First-principles data

Crystal & Space group & Case & Theory & γ_surf [J m-2] \\
\hline
CdBeTe2 & Pna2_1 & (320) surface & r2SCAN+rVV10 & 0.41 \\
Sc2Te & Pnma & (100) surface, outermost layer Te, subsurface Sc & r2SCAN meta-GGA & 0.80 \\
TbGa & Cmcm & (110) surface, outermost layer Tb, subsurface Ga & r2SCAN meta-GGA & 1.54 \\
Mo3N4 & P6_3/m & (11-20) surface & r2SCAN meta-GGA & 1.29 \\
NH4Mo3S6·NH3 & Pm & (010) surface & r2SCAN+rVV10 & 0.37 \\
Au3InBi2 & Cmcm & (110) surface & r2SCAN meta-GGA & 0.58 \\
V6IrSi & F4132 & (210) surface & r2SCAN meta-GGA & 2.97 \\
LiHg2Cd4Ga & I4/mcm & (112) surface & r2SCAN meta-GGA & 0.43 \\